Calculated properties

## Gd3Co4Ge13 (Pm-3n)
DFT (r2SCAN) results
formation energy relative to the convex hull: 74 meV/atom
E_coh: 4.37 eV atom⁻¹
density of states at the Fermi energy: 0.29 per eV per atom
band value of the electronic specific heat coefficient: 13.8 mJ/(mol K²)
crystallographic density D_x: 8.18 g/cc

## Zr2NiZn (P4/mmm)
DFT (r2SCAN) results
formation energy relative to the convex hull: 92 meV/atom
E_coh: 4.67 eV atom⁻¹
density of states at the Fermi energy: 0.64 per eV per atom
band value of the electronic specific heat coefficient: 6.04 mJ/(mol K²)
crystallographic density D_x: 7.31 g/cc

## Sc2Pt2Ga3Si (Cm)
DFT (r2SCAN) results
formation energy relative to the convex hull: 11 meV/atom
E_coh: 5.03 eV atom⁻¹
density of states at the Fermi energy: 0.24 per eV per atom
band value of the electronic specific heat coefficient: 4.64 mJ/(mol K²)
crystallographic density D_x: 9.02 g/cc
ΔH_f (incl. SOC): -0.948 eV atom⁻¹

## MnPt2Al4 (R-3m)
DFT (r2SCAN) results
formation energy relative to the convex hull: 0.0 meV/atom
E_coh: 5.02 eV atom⁻¹
density of states at the Fermi energy: 0.24 per eV per atom
band value of the electronic specific heat coefficient: 3.92 mJ/(mol K²)
crystallographic density D_x: 8.53 g/cc
ΔH_f (incl. SOC): -0.880 eV atom⁻¹